Calculated properties

At the PET-OMAD-S (machine-learned potential) level, 2H-copper aluminum oxide [P63/mmc, no. 194] shows a volume of the conventional unit cell (8 atoms) of 79.37 Å³.

At the r²SCAN+rVV10 level, NbI3Br2 [P-1] shows a volume of the conventional unit cell of 426.0 Å³ and a number of formula units Z of 2.

According to r2SCAN, MgAl2Ge2 [P-3m1, no. 164] has a volume of the conventional unit cell of 98.40 Å³, a number of formula units Z of 1 and a volume per atom of 19.68 Å³.

At the PET-OMAD-S (machine-learned potential) level, TaCu6Al5 [Cmmm, no. 65] (remark: doubtful: it relaxed to a cell whose proportions differ from the given one's by over 8%) shows a volume of the conventional unit cell (24 atoms) of 320.3 Å³.

At the HSE12s level, Ti2CSn [C2/m, no. 12] shows a volume of the conventional unit cell of 118.3 Å³, a number of formula units Z of 2 and a volume per atom of 14.79 Å³.

According to r2SCAN, NiIn2 [I4/mmm] has a volume of the conventional unit cell of 233.6 Å³ and a number of formula units Z of 4.

According to r2SCAN, chalcopyrite MgSiN2 [I-42d] has a volume of the conventional unit cell (16 atoms) of 169.0 Å³.

According to HSEsol, Sr4Pd8Bi3Sb [Fmm2] has a volume of the conventional unit cell of 1517 Å³, a number of formula units Z of 4 and a volume per atom of 23.71 Å³.